{"compound": "KCd(OCN)3", "space_group": "Pnma", "method": "DFT (r2SCAN)", "shear modulus [GPa]": 6.7, "Young's modulus E [GPa]": 18.6, "Poisson's ratio": 0.39, "D_calc [g cm⁻³]": 2.73, "bulk modulus B [GPa]": 27.6, "Ranganathan–Ostoja-Starzewski anisotropy index": 3.8, "expt.": "density 2.65 g/cm³"}
{"compound": "MgGa2SnP4", "space_group": "I-4, tetragonal", "method": "DFT (r2SCAN)", "shear modulus [GPa]": 41, "Young's modulus E [GPa]": 104}
{"compound": "Sc6Ni8Rh8Si7", "space_group": "Fm-3m", "method": "DFT (r2SCAN)", "shear modulus [GPa]": 83, "Young's modulus E [GPa]": 217}
{"compound": "MgRh4Ge6", "space_group": "I-42m", "method": "DFT (r2SCAN)", "shear modulus [GPa]": 68.4, "Young's modulus E [GPa]": 177, "Poisson's ratio": 0.30, "D_calc [g cm⁻³]": 7.72, "bulk modulus B [GPa]": 144, "Ranganathan–Ostoja-Starzewski anisotropy index": 0.27}
{"compound": "FePd4Cu4", "space_group": "I4/mmm", "method": "DFT (r2SCAN)", "shear modulus [GPa]": 59.5, "Young's modulus E [GPa]": 160, "Poisson's ratio": 0.35, "D_calc [g cm⁻³]": 10.3, "bulk modulus B [GPa]": 173, "Ranganathan–Ostoja-Starzewski anisotropy index": 1.2}
{"compound": "Ti3S", "space_group": "P4_2/n, tetragonal", "method": "DFT (r2SCAN)", "shear modulus [GPa]": 78.5, "Young's modulus E [GPa]": 200, "Poisson's ratio": 0.28, "D_calc [g cm⁻³]": 4.91, "bulk modulus B [GPa]": 149, "Ranganathan–Ostoja-Starzewski anisotropy index": 0.02}
{"compound": "C20H28Cd3N2O20", "space_group": "P-1, triclinic", "method": "r²SCAN+rVV10", "shear modulus [GPa]": 14.6, "Young's modulus E [GPa]": 38.1, "Poisson's ratio": 0.30, "D_calc [g cm⁻³]": 2.38, "bulk modulus B [GPa]": 19.9, "Ranganathan–Ostoja-Starzewski anisotropy index": 4.2}
{"compound": "Y2Mo3Si4", "space_group": "P2_1/c, monoclinic", "method": "DFT (r2SCAN)", "shear modulus [GPa]": 105, "Young's modulus E [GPa]": 260}